Crystal & Symmetry & Functional & Cell volume per atom [Å^3/atom] \\
\hline
Ag$_{3}$TeS & R$\bar{3}$ & r²SCAN & 21.8 \\
Sn2ReMoS8 & P3m1 & r²SCAN+rVV10 & 20.3 \\